Computed values

Zn$_{11}$Y$_3$ (space group Immm, no. 71) was studied in r²SCAN, where its shear modulus G equals 40.9 GPa, its Young's modulus E equals 106 GPa, its Poisson ratio equals 0.29, its crystallographic density D$_x$ equals 6.71 g/cm^3, its incompressibility K equals 84.5 GPa and its universal anisotropy equals 1.9.
The Zn-C pair (Zn$_{In}$–C$_{P}$) in InP was studied in HSE06 (remark: C_P–Zn_In(+2) can rearrange into a lower defect; the host may rearrange around C_P–Zn_In(+2); shallow levels aren't counted), where its max. stable charge state equals 2 e.
SnZnAg$_6$ (space group Amm2, no. 38) was studied in r²SCAN, where its Drude plasma energy ħΩ_p equals 7.21 eV, its rms Fermi velocity ⟨v_F²⟩^(1/2) equals 11.5 ×10⁵ m/s, its λ × ρ$_0$ equals 11.2 ×10⁻¹⁶ Ω m², its lowest plasma frequency ω$_p$ equals 6.81 eV, its largest intraband plasma frequency equals 7.62 eV and its electrical resistivity times electron mean free path (ρ·λ) for transport along the best axis equals 10.2 ×10⁻¹⁶ Ω m².
Within PBEsol, Ni$_3$Ir$_8$ (space group C2/m, no. 12) (at 5 GPa) is found to have a volume of 13.0 Å3/atom.
Al$_3$CuP$_2$Se$_2$(114) surface (space group P$\bar{4}$m2, no. 115) (top layer Al3CuP2Se2, then Al3CuP2Se2, from the bulk band edges) was studied in r²SCAN, where its surface ionization potential equals 5.07 eV.
Within r²SCAN, Zn$_3$RhBa$_2$ (space group Fmmm, no. 69) is found to have a CIE 1976 lightness of 80, an a* value of 1, a colour coordinate b* of 2 and a chroma C* of 3.
Within r²SCAN, ZrTiMn (space group Imma) is found to have a magnetic moment of 0.33 Bohr magnetons per atom.
Within r²SCAN, CaP$_2$N$_4$ (space group Cc, no. 9) is found to have a strongest infrared line wavenumber of 1071 cm-1, an absolute infrared intensity of the most intense band of 1745 km/mol, a total infrared intensity of 9356 km/mol and a highest polar LO phonon frequency of 1246 cm-1.
Au$_2$Mg$_3$Ba (space group P6/mmm, no. 191) was studied in r²SCAN, where its volume equals 24.4 Å3/atom.
Within r²SCAN, amorphous Co$_{49}$Fe$_{24}$Zr$_{15}$Si$_{12}$ (remark: a learned potential made the glass) is found to have a mass density ρ$_m$ of 7.64 g/cm^3.
Bi$_2$Ba$_2$O$_2$Te$_3$ (space group C2/m, no. 12) was studied in r²SCAN, where its volume equals 30.8 Å3/atom.
PbKCsBr$_4$ (space group I4mm, no. 107) was studied in r2SCAN shifted to the HSE06 gap + SOC, where its refractive index in the long-wavelength limit equals 1.93, its electronic dielectric constant equals 3.73, its index of refraction at 589 nm equals 2.15, its long-wavelength birefringence equals 0.093, its Δn(589 nm) equals 0.268 and its direct absorption edge (α = 1 μm⁻¹) equals 1.99 eV.
NiFeTi$_2$As$_2$ (space group I$\bar{4}$2d, no. 122) was studied in r2SCAN with the gap of HSE06, with independent particles, where its 365 nm k value of the film equals 2.66 and its n (film, λ = 365 nm) equals 3.58.
ThPbBa$_2$O$_6$ (space group P2$_1$/c, no. 14) was studied in r²SCAN, where its closest Pb–O contact distance equals 2.19 Å, its closest Th–O contact distance equals 2.29 Å and its closest Ba–O contact distance equals 2.72 Å.
Within r²SCAN, Hf$_4$C$_3$N (space group Pm$\bar{3}$m, no. 221) is found to have a calculated E$_g$ of 0.00 eV.
Lu$_2$CI$_2$ (space group P$\bar{3}$m1, no. 164) was studied in r2SCAN+rVV10 shifted to the HSE06 gap, where its calculated energy difference ΔE (absorption onset minus band gap) equals 0.73 eV, its direct absorption edge (α = 10 μm⁻¹) equals 1.80 eV, its direct absorption coefficient at 589 nm equals 20 per μm and its ideal solar cell efficiency for a 0.5 μm thick absorber with direct absorption only equals 13.7 %.
Within r²SCAN, SrZnF4 (space group I41/a) (at 300 K) is found to have a median phonon MFP for thermal transport of 6.3 nm, a thermal-conductivity-weighted median phonon group velocity of 2.2 km/s and a κ-weighted median phonon relaxation time of 2.7 ps.
SnCr$_3$ (space group Pm$\bar{3}$n, no. 223) was studied in r²SCAN, where its B$_0$ equals 215 GPa.
Within r²SCAN, In$_2$PdTi (space group P4/mmm, no. 123) is found to have a Pd NQCC (absolute value) of 51.5 MHz, a max. NQR freq. (Pd) of 15.4 MHz, an EFG V$_{zz}$ (In) of -4.90 ×10²¹ V/m², a η$_Q$(In) of 0.00, an In NQCC (absolute value) of 91.5 MHz and a max. NQR freq. (In) of 15.2 MHz.
Within r2SCAN+rVV10, CuPd(110) on YF3(010) (β-YF3 structure) is found to have an equilibrium interface separation d$_{eq}$ of 2.41 Å.
BiBa$_6$Se$_4$ (space group Cmcm, no. 63) was studied in r2SCAN+rVV10, where its magnetic moment equals 0.09 Bohr magnetons per atom.
Within r2SCAN with HSE06 band edges, a native N interstitial (N$_{i}$) in β-TaON (space group P2$_1$/c, no. 14) (remark: further charges may be stable) is found to have a zero-phonon energy for electron capture at a centre of charge 0 of 1.77 eV, a Franck–Condon shift for electron capture at charge 0 of 0.71 eV, an avg. phonon energy (e⁻ capture at q = 0) of 80 meV, a lower-bound estimate of the Huang–Rhys parameter S for electron trapping in charge state 0 of 8.9, a classical barrier for nonradiative electron capture in the 0 charge state of 0.39 eV and a PL band maximum ħω_max for radiative capture of a CBM electron in charge state 0 of 1.06 eV.
Within r2SCAN+rVV10, ZnY$_6$Se$_4$ (space group Cmcm, no. 63) is found to have an Y 4d projected DOS at the Fermi level (states/eV per Y atom) of 1.02, a Zn 3d projected DOS at the Fermi level (states/eV per Zn atom) of 0.025 and a Se 4p projected DOS at the Fermi level (states/eV per Se atom) of 0.080.
AlAuSc (space group P$\bar{6}$2c, no. 190) was studied in r²SCAN, where its CIE 1976 lightness equals 79, its a* value equals -2, its colour coordinate b* equals 2 and its chroma C* equals 3.